Simulation summary

r²SCAN predicts that orthorhombic AuPt₃Th₄ in Imm2 has an orbital-resolved DOS at EF for Th 6d (eV⁻¹ per Th atom) of 0.74, an orbital-resolved DOS at EF for Th 5f (eV⁻¹ per Th atom) of 0.21, an orbital-resolved DOS at EF for Pt 5d (eV⁻¹ per Pt atom) of 0.097 and an orbital-resolved DOS at EF for Au 5d (eV⁻¹ per Au atom) of 0.072. r²SCAN predicts that tetragonal Mg₃Rh₄W in I4/mmm has an orbital-resolved DOS at EF for W 5d (eV⁻¹ per W atom) of 0.46 and an orbital-resolved DOS at EF for Rh 4d (eV⁻¹ per Rh atom) of 0.25.